Calculated properties

crystal & functional & remark & result \\
\hline
Al(001)/molybdenum disilicide-type WSi2(110) interface & r2SCAN+rVV10 & - & ideal work of separation 2.81 J/m2; min(W_sep, 2γ_metal) 2.39 J/m2; Young–Dupré contact angle 0 degrees; equilibrium interfacial distance d_0 2.17 angstrom \\
tetragonal BaS3(101) on orthorhombic Cs2S3(110) & r2SCAN+rVV10 & - & ideal work of separation 0.52 J/m2; shortest film–substrate distance 3.06 angstrom; interface dipole potential step ΔV 0.14 eV \\
hexagonal La(0001) on rhombohedral SbI3(0001) & r2SCAN+rVV10 & this method failed a lab check: work of separation & ideal work of separation 1.82 J/m2 \\
tetragonal Bi2O2Se(112) on cubic BaO(100) & r2SCAN+rVV10 & - & ideal work of separation 0.786 J/m2; shortest film–substrate distance 2.14 angstrom; interface dipole potential step ΔV 1.57 eV \\